Calculated properties

Formula	Symmetry	Case	experiment	Method	Remark	Result
Li$_2$VBr$_4$	Cmmm	-	-	r2SCAN+U	-	average on-site harmonic force constant for lithium 19 N/m; average on-site harmonic force constant for vanadium 123 N/m; average on-site harmonic force constant for bromine 60 N/m
NbIrTiAl	F$\bar{4}$3m	-	-	DFT-PBEsol	not the ground state	frequency of the lowest Γ-point optical mode (negative values denote imaginary frequencies) 145.0 cm^-1
wurtzite AlAs	-	+2.4% axial strain along [0001] at fixed cross-section	unstrained AlAs (F-43m): band gap 2.16 eV (approximate)	DFT (LDA)	-	calculated energy gap 1.45 eV
rhombohedral Sb2Te3	R-3m	N on Te's site, site 6c at 0 0 0.21, in the growth that favours it most	-	r2SCAN+rVV10 with HSE06 band edges	-	formation energy ΔE$_f$ with the Fermi level at the center of the bandgap 2.56 eV
zinc-blende GaAs	-	defect pair of a zinc-on-gallium substitution and a tellurium-on-arsenic substitution	-	DFT-r2SCAN	-	lowest calculated energy vs. the NN pair (charge 0, separation 4.7 Å) 0.21 eV
MgZn$_5$STe$_3$Se$_2$	Pm	-	-	TASK	-	harmonic mean of the directional hole effective masses 0.359 m_0
Li$_3$AgPu$_2$S$_6$	C2/m	-	-	DFT-HSE06	-	calculated energy gap 1.04 eV
Mn2GeSe5	P-3m1	-	-	r2SCAN+rVV10	the magnetic order is undecided	magnetization M 1.00 μ_B/atom
Cd$_2$BiSbO$_6$	R$\bar{3}$	-	-	SevenNet-0 (machine-learned potential)	-	K$_0$ 126 GPa
Cu3AsTe2Se2	C2	+2% uniaxial strain along [001]	-	DFT-PBEsol	without LO-TO splitting	top zone-centre optical mode 219 cm^-1
Sr$_2$Zn$_4$AlGe$_3$	P$\bar{4}$m2	-	-	DFT-r2SCAN	-	modulus of elasticity in shear 36.4 GPa; Young's modulus E 91.9 GPa; Poisson's ratio 0.26; crystal density 5.63 g/cc; bulk modulus (K) 64.6 GPa
ZrTe	P$\bar{6}$m2	p-type carriers	-	r2SCAN + spin-orbit coupling	The undoped crystal's own electrons and holes change the coefficient by 10 μV/K or more up to 10²⁰ per cm³ at 300 K, up to 10²⁰ at 600 K and up to 10²¹ at 900 K, and the second set's often at heavier doping and lower temperature too. Those values hang on the overlap, and on giving electrons and holes the same relaxation time. r2SCAN can close a real gap. HSE06 gives these bands no gap	S (600 K, doping 1e+18 cm⁻³) 42 μV/K; S (600 K, doping 1e+19 cm⁻³) 43 μV/K; S (600 K, doping 1e+20 cm⁻³) 53 μV/K; S (600 K, doping 1e+21 cm⁻³) 55 μV/K
SrHfO$_3$	R$\bar{3}$c	-	-	DFT-r2SCAN	has imaginary modes; without LO-TO splitting	top zone-centre optical mode 825 cm^-1
CaNiCu2	R-3m	-	-	DFT-r2SCAN	-	electrical resistivity along the a axis at 300 K 16 μΩ·cm; resistivity ρ$_c$ at T = 300 K 17 μΩ·cm
SrAg$_2$Al	P6$_3$/mmc	-	-	DFT-r2SCAN	-	lightness (L*) 81; redness (a*) -1; CIELAB b* (+ yellow, − blue) -1; chroma (C*$_{ab}$) 2
Sc$_2$Zn$_3$Ga$_4$	Cmce	-	-	DFT-r2SCAN	-	worst-axis ρ$_{0λ}$ 23.1 ×10⁻¹⁶ Ω m²
Na$_5$Tb$_4$Si$_4$O$_{16}$F	I$\bar{4}$	pair of Na_Tb and Tb_Na antisite defects, charge: 0	-	DFT-r2SCAN	-	energy required to interchange two atoms on nearby lattice sites 1.40 eV
SrCa$_2$O$_3$	P$\bar{3}$m1	-	-	DFT-r2SCAN	without LO-TO splitting	top zone-centre optical mode 503 cm^-1
RbAgMnCl4	P21/m	-	-	r2SCAN+U+rVV10	-	ΔE to next VB (same spin) 0.15 eV
Na$_5$GaGe$_2$	P2$_1$/m	p-type carriers	-	r2SCAN + spin-orbit coupling	The undoped crystal's own electrons and holes change the coefficient by 10 μV/K or more up to 10¹⁹ per cm³ at 600 K and up to 10²⁰ at 900 K, and the second set's often at heavier doping and lower temperature too. Those values, of which some even have their sign reversed, hang on the gap, and on giving electrons and holes the same relaxation time. r2SCAN usually makes a gap too narrow. HSE06 gives these bands a gap of 0.38 eV	maximum PF/τ at 300 K 14 ×10¹⁰ W/(m K² s); maximum PF/τ at 600 K 36 ×10¹⁰ W/(m K² s); maximum PF/τ at 900 K 49 ×10¹⁰ W/(m K² s)
La2Ir4CuSi3	P-4m2	neutral Ir vacancy (site 2 of 3), 30-atom cell	-	DFT-PBEsol	-	density of states within about 0.4 eV of the Fermi energy 0.526 states/eV per atom
Rb$_4$Ac$_3$ScS$_8$	R$\bar{3}$m	-	-	r2SCAN+rVV10	-	average QTAIM atomic volume of Rb 28.7 Å3; average QTAIM atomic volume of Sc 11.3 Å3; average QTAIM atomic volume of Ac 25.0 Å3; average QTAIM atomic volume of S 35.7 Å3
monoclinic double perovskite Sr$_2$YNbO$_6$	-	p-type carriers	-	r2SCAN + spin-orbit coupling	The holes are so heavy that they may hop rather than move in bands, which the calculation assumes	S (900 K, doping 1e+18 cm⁻³) 909 μV/K; S (900 K, doping 1e+19 cm⁻³) 711 μV/K; S (900 K, doping 1e+20 cm⁻³) 513 μV/K; S (900 K, doping 1e+21 cm⁻³) 316 μV/K
Mg4Ir2B3	C2/m	-	-	DFT-r2SCAN	-	unscreened plasma frequency 4.09 eV; rms band velocity at the Fermi level 5.86 ×10⁵ m/s; product of electrical resistivity ρ and carrier mean free path λ 18.0 ×10⁻¹⁶ Ω m²; ħω_p,min 3.31 eV; plasma frequency along the direction where it is highest 4.57 eV; ρ$_{0λ}$ along the best axis 14.7 ×10⁻¹⁶ Ω m²